Computed values

β-V2O5 in P21/m, isolated sheet, 2 ML by rev-vdW-DF2 → cleaving energy 0.34 J/m²
BiSbTe3 in R-3m, isolated sheet, 2 ML by PET-OMat-S+D3(BJ) (machine-learned potential) → cleaving energy 0.42 J/m²
TiS2 in P-3m1, isolated sheet, thickness 1 layer by PBE+D3(BJ) → cleaving energy 0.53 J/m²
4H-SnSe2, isolated sheet, 3 ML by PET-MAD-S 1.6+D3(BJ) (machine-learned potential) → cleaving energy 0.32 J/m²
4H-SnS2, isolated sheet, 4 ML by CHGNet 0.3.0+D3(BJ) (machine-learned potential) → cleaving energy 0.37 J/m²
BiSbSe2Te in R3m, isolated sheet, thickness 1 layer by r2SCAN+rVV10 → cleaving energy 0.31 J/m²
CoNiO4 in P2/m, sheet, 3 layers by PBE+D3(BJ) → cleaving energy 0.36 J/m²
NbO2 in P63/mmc, isolated sheet, 2 ML by PBE+D3(BJ) → cleaving energy 0.47 J/m²
BN in Fmm2, isolated sheet, 3 ML by LDA → cleaving energy 0.15 J/m²
MoSSe in P-3m1, sheet, 4 layers by PET-OMat-S+D3(BJ) (machine-learned potential) → cleaving energy 0.57 J/m²
Janus PtSSe, isolated sheet, 2 ML by LDA → cleaving energy 0.42 J/m²
In2TeSe in R3m, sheet, 2 layers by r2SCAN+D3(BJ) → cleaving energy 0.26 J/m²
InS in C2/m, isolated sheet, 2 ML by PET-OMat-S+D3(BJ) (machine-learned potential) → cleaving energy 0.57 J/m²
Ge2Sb4SeTe7 in Cm, isolated sheet, 2 ML by r2SCAN+rVV10 → cleaving energy 0.34 J/m²
NbOBrI in C2, isolated sheet, thickness 1 layer by MACE-MPA-0+D3(BJ) (machine-learned potential) → cleaving energy 0.25 J/m²
NbOSe in P63mc, sheet, 2 layers by PBE+D3(BJ) → cleaving energy 0.53 J/m²